Calculated properties

With optB88-vdW, we obtain for CrTi5 in P-62m, no. 189 (remark: another spin order may be lower) a magnetic moment of 2.18 μB/formula unit. Calculations on zircon-type VGdO4 with hybrid DFT (HSE06) (remark: in its own antiferromagnetic order) yield a magnetic moment per formula unit of 0.00 μB. With hybrid DFT (HSE06), we obtain for Ni2Co5Mn3 in P4/mmm, no. 123 (remark: not the ground state) a magnetic moment of 21.53 μB/formula unit. With RPBE, we obtain for Rh3Ce in Pm-3m, no. 221 a net magnetic moment of 0.00 μB per formula unit. With DFT (r2SCAN), we obtain for Mn5Co3Li2Se10 in C222, no. 21 a total spin moment of 14.0 μB/formula unit. With r²SCAN+U, we obtain for MoCdTlF7 in Cmcm, no. 63 a total moment μ_tot of 2.0 μB per formula unit. Calculations on HoFeCo in Imma with r²SCAN+rVV10 (remark: 4f moments left out) yield a total spin moment of 3.13 μB/formula unit. Calculations on CoNbTiSi2 in I-4m2, no. 119 with DFT (r2SCAN) (remark: another spin order may be lower) yield a net moment per formula unit of 2.46 μB. Calculations on LaY7N8 in Fm-3m with DFT (r2SCAN) yield a net magnetic moment of 0.00 μB/formula unit. Calculations on RuCoSrO5 in C2/c, no. 15 with hybrid DFT (HSE06) yield a magnetic moment of 1.00 μB per formula unit. Calculations on HgPb2O3 in C2/c, no. 15 with r²SCAN+rVV10 yield a total magnetic moment of 0.00 μB per formula unit. Calculations on Cr2MnS4 in P-1, no. 2 with DFT-LDA yield a magnetic moment of 0.00 μB/formula unit. With HSEsol, we obtain for HfLaCsO4 in Pnma, no. 62 a net moment per formula unit of 0.00 μB. With r²SCAN+rVV10, we obtain for PuThRb2Se4 in P2/m, no. 10 a total spin moment of 0.00 μB per formula unit. With DFT (r2SCAN), we obtain for Os2AgNaO6 in P2/c, no. 13 a total spin moment of 0.00 μB/formula unit. With DFT (r2SCAN), we obtain for Au2RhFe2 in I4/mmm, no. 139 (remark: the magnetic order is undecided) a total spin moment of 7.54 μB/formula unit.